Computed values

With r2SCAN meta-GGA, we obtain for HgZn₃S₄ (Pmn2₁) a unit-cell volume of 336.0 Å³ and a number of formula units Z of 2.
With DFT (PBEsol), we obtain for Na₂CuF₄ (P2₁/c) a conventional cell volume (14 atoms) of 171.9 Å³.
With r2SCAN meta-GGA, we obtain for Ni₂In₃ (P3̄m1) a unit cell volume (5 atoms) of 87.90 Å³.
Calculations on MgCd7S8 (P3m1) with PET-OMat-S (machine-learned potential) yield a unit cell volume of 412.3 Å³ and a number of formula units Z of 1.
Calculations on AgAu (P4/mmm) with DFT (PBEsol) yield a cell volume V of 33.56 Å³ and a number of atoms in the cell of 2.
With r2SCAN meta-GGA, we obtain for In₂Ga₃P₄As (R3m) a unit cell volume (hexagonal axes, 30 atoms) of 687.3 Å³.
Calculations on VWSn (I4/mmm) with PET-OMat-S (machine-learned potential) yield a cell volume of 219.0 Å³ and a number of formula units Z of 4.
With DFT (PBE), we obtain for SnSi₃C₄ (P3m1) a conventional cell volume of 95.22 Å³ and a number of formula units Z of 1.
With r2SCAN meta-GGA, we obtain for Rb₂BeSiO₄ (Fddd) a unit cell volume of 1028 Å³ and a number of atoms in the cell of 64.
With DFT (PBE), we obtain for ScIn₃N₄ (Pm3̄m) a unit cell volume of 103.7 Å³, a number of formula units Z of 1 and a volume per atom of 12.96 Å³.
Calculations on Sb₂MnFeO₆ (R3) with PET-OMat-S (machine-learned potential) yield a unit cell volume (hexagonal axes, 30 atoms) of 406.5 Å³.
With HSEsol, we obtain for Zn₃₀OTe₂₄S₅ (P1) a unit cell volume of 1535 Å³ and a number of formula units Z of 1.
Calculations on Au₃GaSe₄ (I4̄2m) with r2SCAN meta-GGA yield a unit cell volume of 398.8 Å³ and a number of formula units Z of 2.
Calculations on GaInP₂ (C2/m) with PET-OMAD-S (machine-learned potential) yield a cell volume of 146.8 Å³, a number of atoms in the cell of 8 and a volume per atom of 18.35 Å³.
Calculations on Nb₂CN (P4/mmm) with DFT (PBEsol) yield a cell volume of 42.96 Å³ and a number of atoms in the cell of 4.
Calculations on Co₂Fe₃Sn(PO₄)₆ (P1) with r2SCAN+U yield a unit cell volume (Z = 1) of 437.8 Å³.